Formula  Space group  Theory  Volume of the conventional unit cell (22 atoms) [Å³]  Volume per atom [Å³]
monoclinic Ta4W3Mo4  No. 12  EAM (force field)  362.8  16.49